Simulation summary

Q: What does r²SCAN give for monoclinic AgRuF$_5$ (C2/c)?
A: The electron DOS effective mass is 23 m₀, the effective density of states at the conduction band edge at 300 K is 2.8e+21 cm⁻³, the energy separation to the next conduction band of the same spin is 0.00 eV, the hole effective mass m$_p$* is 7.1 m₀, the effective hole mass for density of states calculations is 11 m₀ and the effective DOS N$_v$ (T = 300 K) is 9.4e+20 cm⁻³.

Q: What does TM give for orthorhombic Na$_2$GeCl$_4$ (Cmmm) (remark: doubtful)?
A: The electron effective mass m* is 0.69 m₀.

Task: estimate the r2SCAN+rVV10 result for C30H34P2S2 (P1).
Answer: formation energy per atom -0.05 eV per atom

Q: What does r²SCAN give for MgHf3Co8 (P3m1)?
A: The DOS at the Fermi level (SOC included) is 1.02 per eV per atom and the cohesive energy E$_c$ including the spin-orbit interaction is 4.95 eV per atom.